{"formula": "α-Mg3Bi2", "sg": "P-3m1", "xc": "DFT (r2SCAN)", "unit-cell volume [Å³]": 138.8, "number of formula units Z": 1, "volume per atom [Å³]": 27.76}
{"formula": "Ru2CTe", "sg": "Pmn21", "xc": "PET-OMAD-S (machine-learned potential)", "unit-cell volume (8 atoms) [Å³]": 121.3}
{"formula": "Cu2Al3", "sg": "P-3m1", "xc": "DFT (r2SCAN)", "unit-cell volume [Å³]": 72.58, "number of formula units Z": 1, "volume per atom [Å³]": 14.52}
{"formula": "Ba2AgAuP2", "sg": "P-6m2", "xc": "DFT (LDA)", "unit-cell volume [Å³]": 145.8, "number of formula units Z": 1}
{"formula": "P2Br7Cl11", "sg": "P1", "xc": "r²SCAN+D4", "unit-cell volume [Å³]": 645.4, "number of atoms in the cell": 20, "volume per atom [Å³]": 32.27}
{"formula": "LaAl2C2", "sg": "P-3m1", "xc": "DFT (r2SCAN)", "unit-cell volume (5 atoms) [Å³]": 70.03}
{"formula": "Ti2Pd3", "sg": "C2/m", "xc": "DFT (r2SCAN)", "unit-cell volume (Z = 2) [Å³]": 152.5}
{"formula": "LaHCl2", "sg": "R3m", "xc": "r²SCAN+D3(BJ)", "unit-cell volume (hexagonal axes) [Å³]": 272.7, "number of atoms in the cell": 12}